AuSbS2 (P-1); DFT-r2SCAN; unit cell volume 221.1 Å³; number of formula units Z 2
TlPb₂O₂Br₃ (C2/m); optB86b-vdW; unit cell volume (16 atoms) 401.3 Å³
Mg₅MnS₆ (C2/m); DFT-r2SCAN; cell volume 420.2 Å³; number of atoms in the cell 24
V₆W₅Al (Immm); DFT-r2SCAN; unit cell volume 345.4 Å³; number of formula units Z 2
CsGaPH (P3m1); DFT-r2SCAN; unit-cell volume (Z = 1) 92.06 Å³
wurtzite zinc monosulfide (P6₃mc); revTPSS; volume of the unit cell (Z = 2) 79.32 Å³
Cs₂Rb₂BeAsP (R3m); r2SCAN+D4; conventional cell volume (hexagonal axes, 21 atoms) 831.7 Å³
Sb₂CrO₂Te₃ (I4/mmm); DFT-r2SCAN; volume of the unit cell (Z = 2) 343.2 Å³
YGe₃N₃ (P1); DFT-r2SCAN; conventional cell volume 1099 Å³; number of atoms in the cell 70
1T-stannic selenide; r2SCAN+rVV10; unit-cell volume 78.99 Å³; number of formula units Z 1
InScAlN₃ (P3m1); PET-MAD-S 1.6 (machine-learned potential); volume of the unit cell 161.3 Å³; number of atoms in the cell 12
In₄AsSb₃ (R3m); DFT-PBEsol; unit cell volume (hexagonal axes) 792.7 Å³; number of formula units Z 3; volume per atom 33.03 Å³
beta′-CdAg; SevenNet-l3i5 (machine-learned potential); cell volume (2 atoms) 39.18 Å³
Ta₄CoRu₂Os (I4/mmm); DFT-r2SCAN; volume of the unit cell (Z = 2) 249.0 Å³; volume per atom 15.56 Å³
Al2AsN (Cm); PET-OMAD-S (machine-learned potential); cell volume (Z = 6) 370.9 Å³
FeCo2Pd (P4/mmm); EAM (force field); volume of the unit cell (4 atoms) 49.49 Å³